First-principles data

With r2SCAN meta-GGA, we obtain for NbZr2Ge (P4/mmm) a position of the reflectivity dip of 600 nm and a dip reflectance of 53 %.

Calculations on GaKRb2Cl6 (P-3m1) with r²SCAN+rVV10 yield a computed direct band gap of 3.89 eV.

With r2SCAN meta-GGA, we obtain for Pt5Ta4Mg (P4/mmm) a real relative permittivity (n² − k²) at 633 nm of -6.7 and an imaginary permittivity ε″ at 633 nm of 26.

Calculations on GaNiF6 (R-3) with r²SCAN+U yield an E_form of -2.35 eV/atom.

Calculations on Nb5Ge3 (I4/mcm) with r²SCAN+D3(BJ)-ATM yield a D(E) averaged from about 0.4 eV below to about 0.4 eV above EF of 0.414 states/eV per atom.

Calculations on a (0 1 0)-oriented surface of VBa2S4 (P2_1/m) (terminated by a half layer of S, with Ba2VS2 and 2 S beneath) with r²SCAN+rVV10 yield an outward displacement of the outermost S atoms relative to the slab centre of -0.03 Å.

With r²SCAN+U, we obtain for V2Ba2KF11 (C2/m) an E_form of -3.59 eV/atom.

With r2SCAN meta-GGA, we obtain for AlCuMg2Se4 (I-42m) (+3% biaxial strain in the (100) plane) (remark: without LO-TO splitting) a highest optical phonon frequency at Γ of 347 1/cm.

With r²SCAN+rVV10, we obtain for AgCuInGaSe4 (I-4) a bulk modulus B0 of 63 GPa.

Calculations on defect pyrochlore Fe2RbF6 (at 300 K) with r²SCAN+U yield a frequency at 50% cumulative lattice thermal conductivity of 42 1/cm and a frequency at 90% cumulative lattice thermal conductivity of 337 1/cm.

With r²SCAN+rVV10, we obtain for aluminum(111) (Fm-3m) deposited on KPrTe2(10-14) (R-3m) (remark: this method failed a lab check: work of separation) an ideal work of separation of 0.588 J/m2.

Calculations on MoWS4 (P-6m2) with r²SCAN+rVV10 and r²SCAN yield a hole Fröhlich coupling constant of 0.007, a hole-polaron binding energy Eb of 0.31 meV, a polaron-renormalised hole mass of 0.71 m_e and a mean polar LO phonon energy of 47 meV.

With r²SCAN shifted to the HSE06 gap, we obtain for ZrLi2Se2S (Immm) a computed absorption onset relative to the band gap of 0.43 eV, a threshold energy for direct absorption of 10 per micrometer of 1.99 eV, a direct absorption coefficient at 589 nm of 13 per μm and an ideal solar cell efficiency for a 0.5 μm thick absorber with direct absorption only of 19.5 %.

Calculations on ScPt2In7 (I4/mmm) with r2SCAN meta-GGA yield a Sc 3d PDOS at EF (states/eV/Sc atom) of 0.91, a Pt 5d PDOS at EF (states/eV/Pt atom) of 0.17, an In 5s PDOS at EF (states/eV/In atom) of 0.052 and an In 5p PDOS at EF (states/eV/In atom) of 0.28.

With r2SCAN meta-GGA, we obtain for AgPdRh2Sc4 (R-3m) an average interband dielectric loss factor ε″ over the 800–2500 nm band of 28.

With r²SCAN+rVV10 with HSE06 band edges, we obtain for BaCu2S2(100) (Pnma) covered by copper(100) (Fm-3m) (remark: this method failed a lab check: a barrier's change between two metals on one substrate) a Schottky barrier to the conduction band of 1.06 eV and a Schottky barrier to the valence band of 0.976 eV.